With r2SCAN meta-GGA, we obtain for Sr2CoPdAs4 (space group Amm2) a principal EFG component Vzz at the Co site of -3.39 ×10²¹ V/m², a ηQ(Co) of 0.06, a magnitude of e²qQ/h at the Co site of 34.4 MHz and a highest nuclear quadrupole resonance frequency of cobalt of 7.38 MHz.
Calculations on cesium lead fluoride (CsPbF₃) (space group R3c) with r2SCAN meta-GGA yield a principal EFG component Vzz at the F site of 4.86 ×10²¹ V/m² and a ηQ(F) of 0.07.
Calculations on Cs₂Sn₃Cl₈ (space group C2/m) with r²SCAN+rVV10 yield a principal EFG component Vzz at the Cs site of 5.01 ×10²¹ V/m², a ηQ(Cs) of 0.46, a magnitude of e²qQ/h at the Cs site of 0.416 MHz and a highest nuclear quadrupole resonance frequency of cesium of 0.087 MHz.
Calculations on Ca2Pt3Sn (space group R-3m) with r2SCAN meta-GGA yield a principal EFG component Vzz at the Ca site of -0.15 ×10²¹ V/m², a ηQ(Ca) of 0.00, a magnitude of e²qQ/h at the Ca site of 0.150 MHz, a highest nuclear quadrupole resonance frequency of calcium of 0.032 MHz, a principal EFG component Vzz at the Sn site of -1.86 ×10²¹ V/m² and a ηQ(Sn) of 0.00.
Calculations on Ba₂ZnBi₅ (space group I4mm) with r²SCAN+rVV10 yield a principal EFG component Vzz at the Ba site of 4.54 ×10²¹ V/m², a ηQ(Ba) of 0.27, a magnitude of e²qQ/h at the Ba site of 25.9 MHz, a highest nuclear quadrupole resonance frequency of barium of 13.1 MHz, a principal EFG component Vzz at the Zn site of 6.39 ×10²¹ V/m² and a ηQ(Zn) of 0.00.
Calculations on LaMnGe₃ (space group I4mm) with r2SCAN meta-GGA yield a principal EFG component Vzz at the La site of 2.10 ×10²¹ V/m², a ηQ(La) of 0.18, a magnitude of e²qQ/h at the La site of 10.5 MHz, a highest nuclear quadrupole resonance frequency of lanthanum of 2.23 MHz, a principal EFG component Vzz at the Mn site of -1.19 ×10²¹ V/m² and a ηQ(Mn) of 0.46.
Calculations on BaCaZr8(PO4)12 (space group P-1) with r2SCAN meta-GGA yield a principal EFG component Vzz at the Ba site of -21.8 ×10²¹ V/m², a ηQ(Ba) of 0.09, a magnitude of e²qQ/h at the Ba site of 124 MHz, a highest nuclear quadrupole resonance frequency of barium of 62.2 MHz, a principal EFG component Vzz at the Ca site of -4.70 ×10²¹ V/m² and a ηQ(Ca) of 0.19.
Calculations on Ba₅PbS₆ (space group C2/m) with r²SCAN+rVV10 yield a principal EFG component Vzz at the Pb site of 0.147 ×10²¹ V/m² and a ηQ(Pb) of 0.70.
Calculations on Mg₅Pd₂ (space group Ibam) with r2SCAN meta-GGA yield a principal EFG component Vzz at the Pd site of -3.20 ×10²¹ V/m², a ηQ(Pd) of 0.45, a magnitude of e²qQ/h at the Pd site of 51.0 MHz and a highest nuclear quadrupole resonance frequency of palladium of 14.8 MHz.
Calculations on melilite-type Y₂Be₂GeO₇ with r2SCAN meta-GGA yield a principal EFG component Vzz at the Ge site of -0.46 ×10²¹ V/m², a ηQ(Ge) of 0.00, a magnitude of e²qQ/h at the Ge site of 2.19 MHz and a highest nuclear quadrupole resonance frequency of germanium of 0.365 MHz.
With r²SCAN+rVV10, we obtain for La₆SbP₂Te₃ (space group C2/m) a principal EFG component Vzz at the Sb site of 2.42 ×10²¹ V/m², a ηQ(Sb) of 0.22, a magnitude of e²qQ/h at the Sb site of 31.8 MHz, a highest nuclear quadrupole resonance frequency of antimony of 9.45 MHz, a principal EFG component Vzz at the P site of -0.46 ×10²¹ V/m² and a ηQ(P) of 0.84.
Calculations on Mg₄Ag₃Zn₂ (space group C2/m) with r2SCAN meta-GGA yield a principal EFG component Vzz at the Zn site of -0.72 ×10²¹ V/m², a ηQ(Zn) of 0.17, a magnitude of e²qQ/h at the Zn site of 2.14 MHz and a highest nuclear quadrupole resonance frequency of zinc of 0.638 MHz.
Calculations on CaMg₉Al₃ (space group C2/m) with r2SCAN meta-GGA yield a principal EFG component Vzz at the Ca site of -0.91 ×10²¹ V/m², a ηQ(Ca) of 0.39, a magnitude of e²qQ/h at the Ca site of 0.902 MHz and a highest nuclear quadrupole resonance frequency of calcium of 0.190 MHz.
Calculations on NbRhP (space group P6̄2m) with r2SCAN meta-GGA yield a principal EFG component Vzz at the Nb site of -8.33 ×10²¹ V/m², a ηQ(Nb) of 0.09, a magnitude of e²qQ/h at the Nb site of 64.5 MHz, a highest nuclear quadrupole resonance frequency of niobium of 10.7 MHz, a principal EFG component Vzz at the Rh site of -4.73 ×10²¹ V/m² and a ηQ(Rh) of 0.48.
With r²SCAN+U+rVV10, we obtain for NaTl2VBr6 (space group R-3) a principal EFG component Vzz at the V site of 7.05 ×10²¹ V/m², a ηQ(V) of 0.00, a magnitude of e²qQ/h at the V site of 8.86 MHz, a highest nuclear quadrupole resonance frequency of vanadium of 1.90 MHz, a principal EFG component Vzz at the Br site of 17.8 ×10²¹ V/m² and a ηQ(Br) of 0.26.
Calculations on C₁₄H₁₂CdO₇ (space group Ima2) with r²SCAN+rVV10 yield a principal EFG component Vzz at the Cd site of 3.26 ×10²¹ V/m² and a ηQ(Cd) of 0.45.